Calculated properties

Fe4Co3 [R-3m] | r²SCAN | magnetization M: 2.40 μB per atom
Y3Cu3Sb4 [I-43d], at 600 K | r²SCAN | wavenumber below which modes carry 50% of the heat in a polycrystal with 100 nm grains: 54 1/cm | wavenumber below which modes carry 90% of the heat in a polycrystal with 100 nm grains: 138 1/cm
Zr6FeAl2 [P-62m] | PBEsol | D(E) averaged from about 0.2 eV below to about 0.2 eV above EF: 1.089 states/eV per atom
Si2CGe [Fmm2], -2.4% uniaxial strain along [001], other dimensions held | PBEsol (remark: without LO-TO splitting) | ω_max(Γ): 703 1/cm
V4NbGe4 [I4/m] | PBEsol | min. optical phonon freq. at Γ (imag. as negative): -96.56 1/cm
Zn3(BO3)(PO4) [Cm] | r²SCAN | shear modulus μ: 37.8 GPa | elastic modulus (E): 101 GPa | negative ratio of transverse to axial strain: 0.34 | ρ: 4.42 g cm⁻³ | bulk modulus of elasticity: 103 GPa | universal anisotropic index: 1.3 [expt.: density 4.442 g/cm³ (monoclinic, calculated from X-ray cell)]
monoclinic CoGe(001) on orthorhombic PtGe2(010) | r2SCAN+rVV10 | closest atomic contact across the interface: 2.22 Å
AgBSe2 [I-42d], B vacancy | r2SCAN with HSE06 band edges | unpaired electron number in the q = +1 state: 0.00 | unpaired electron number in the q = -1 state: 0.00 | unpaired electron number in the q = -2 state: 1 | unpaired electron number in the q = -3 state: 0.00